First-principles data

## tetragonal YbHgF₄ in I4₁/amd, no. 141
GGA-PBE results
net magnetization: 0.08 μB per atom

## rhombohedral Tl₂MgCl₂ in R3̄m, no. 166
rev-vdW-DF2 results
heat of formation: -1.13 eV per atom

## rhombohedral Fe₄GeTe₂ in R3̄m, no. 166
r2SCAN+rVV10 results
D_calc: 6.76 g cm⁻³
E_coh: 4.16 eV per atom
total density of states (TDOS) at EF: 0.422 per eV per atom

## tetragonal Ni₂PtSi in I4/mcm, no. 140
PBEsol with the coupling to phonons results
γ: 2.49 mJ/(mol K²)